Compound & Symmetry & Method & Result \\
\hline
Cu$_{2}$Li$_{2}$O$_{3}$ & P2/m & r²SCAN & density 4.62 g/cm³; energy above competing phases 43 meV/atom; cohesive energy 4.07 eV/atom \\
InFe$_{4}$BaO$_{7}$ & P2$_{1}$ & HSE & sizes of the largest moments within atomic spheres (Fe) 3.75 μB; sizes of the largest moments within atomic spheres (O) 0.20 μB \\